Calculated properties

With DFT-PBEsol, we obtain for ordered Mg0.2Zn0.8Se (I-4) a softest optical mode frequency at q = 0 (negative if unstable) of 72.22 cm-1, a mean electronic dielectric constant ε∞ of 6.763, a directionally averaged long-wavelength refractive index of 2.600 and a ne − no of -0.002.

With DFT-r2SCAN, we obtain for Ca4GeS5 (I4) (at 2 GPa) a softest optical mode frequency at q = 0 (negative if unstable) of 67.41 cm-1, a mean electronic dielectric constant ε∞ of 5.832, a directionally averaged long-wavelength refractive index of 2.415 and a ne − no of 0.028.

With PET-OMat-S (machine-learned potential), we obtain for chalcopyrite ZnGeAs2 (I-42d) (+3.6% biaxial strain in the (110) plane, other dimensions held) a softest optical mode frequency at q = 0 (negative if unstable) of 75.68 cm-1.

Calculations on rhombohedral Ni3C (-1.2% biaxial strain in the (0001) plane) with DFT-PBEsol yield a softest optical mode frequency at q = 0 (negative if unstable) of 138.8 cm-1.